{"formula": "cubic PdRhZn2", "sg": "Fm-3m", "xc": "r²SCAN", "magnetization M [μB/atom]": 0.00}